Task: estimate the r²SCAN+U+rVV10 result for trigonal Br6MnPb [P-31m, no. 162].
Answer: occupied Br 4p band center relative to the valence band maximum -1.96 eV

Q: What does r²SCAN give for monoclinic AuS2TeY4 [P2/m, no. 10]?
A: The average atomic basin volume of yttrium from Bader analysis is 16.0 Å³, the average atomic basin volume of gold from Bader analysis is 35.9 Å³, the average atomic basin volume of tellurium from Bader analysis is 38.1 Å³ and the average atomic basin volume of sulfur from Bader analysis is 28.3 Å³.